* Hg3Nb3Ta12N7 (P-31m), (0001) face: DFT (r2SCAN) γ_surf 0.78 J/m²
* GaPd4Ca2As3 (P-4m2): DFT (r2SCAN) electric field gradient (EFG) Vzz at calcium nuclei -0.84 ×10²¹ V/m², asymmetry parameter of the electric field gradient at Ca 0.80, size of the Ca NMR quadrupolar coupling CQ 0.829 MHz, highest Ca NQR frequency 0.166 MHz, electric field gradient (EFG) Vzz at gallium nuclei -6.25 ×10²¹ V/m², asymmetry parameter of the electric field gradient at Ga 0.00
* GaP(110) (F-43m) on AgGaS2(110) (I-42d): r²SCAN+rVV10 with HSE06 band edges (remark: this method missed its lab check) VBO (GaP relative to AgGaS2) 0.61 eV, CBO (GaP relative to AgGaS2) 0.55 eV
* In4AgPd2Ba (R-3m): DFT (r2SCAN) intraband plasma frequency 5.06 eV, root-mean-square Fermi velocity 7.52 ×10⁵ m/s, ρ0 × λ 15.3 ×10⁻¹⁶ Ω m², lowest free-carrier plasma energy 2.80 eV, largest principal plasma frequency 5.87 eV, ρλ product along the best axis 11.8 ×10⁻¹⁶ Ω m²
* Cu2LaCa (P2_1/m): DFT (r2SCAN) size of the La NMR quadrupolar coupling CQ 28.6 MHz, highest La NQR frequency 6.11 MHz
* SnClF3 (I4_1/a): DFT (r2SCAN) theoretical direct band gap 2.46 eV
* Sr6Ca2Mn5Fe3O24 (P2): hybrid DFT (HSE06) theoretical VBM–CBM gap 0.00 eV
* Ga5CuRh6 (Cmmm): DFT (r2SCAN) shear modulus 88.7 GPa, elastic modulus 234 GPa, Poisson's ratio 0.32, ρ_calc 10.7 g cm⁻³, bulk modulus under hydrostatic loading 214 GPa, universal anisotropy index A^U 0.13